DFT results

(0001)-oriented WMo2O8 surface [P-3m1, #164] by r2SCAN => work function 5.9 eV
HfPtPd2, (100)-cut slab, film thickness ca. 10 Å, Miller indices {110} referred to the underlying tetragonal lattice by PBEsol => work function 4.4 eV
(111)-oriented ZnMn2S4 surface [Fd-3m, #227], terminated by a half layer of Mn, with Zn beneath by r2SCAN => work function 4.5 eV
(010)-oriented TbCo2P surface [Pnma, #62], without spin polarization by r2SCAN => work function 4.0 eV
HfTiCu [P4/nmm], (110) surface, 8.6 Å film by PBEsol => work function 4.0 eV
Pt2PdTe6, (11-20) film, about 10 Å thick ({10-10} on the underlying hexagonal axes) by r2SCAN => work function 5.0 eV
La3Pd4Sb4 [Immm], (103) surface by r2SCAN => work function 3.2 eV
(311)-oriented TmFeRh2 surface [Fm-3m, #225] by r2SCAN => work function 3.5 eV
(010)-oriented La2C2O surface [C2/c, #15], t_film = 6.4 Å by PBEsol => work function 2.0 eV
Y4CON2 [I4/mmm], (001) surface, ending in Y2CO over Y2N2 by r2SCAN => work function 2.9 eV
Cu2VS4, Cl substituting for S in a sheet, 1 in 16 by r2SCAN => work function 6.0 eV
(100)-oriented AgIn8 surface [I4/mmm, #139], t_film = 9.8 Å by r2SCAN => work function 4.0 eV
(112)-oriented HfZrIr2Sb2 surface [P-4m2, #115] by r2SCAN => work function 4.1 eV
(10-11)-oriented Ga2Al3 surface [R-3m, #166], t_film = 10.0 Å by r2SCAN+SOC => work function 4.3 eV
(10-10)-oriented PdSn surface [P6_3/mmc, #194], t_film = 3.5 Å by optB88-vdW => work function 4.6 eV
(110)-oriented Mo5Ge3 surface [I4/mcm, #140] by r2SCAN => work function 4.7 eV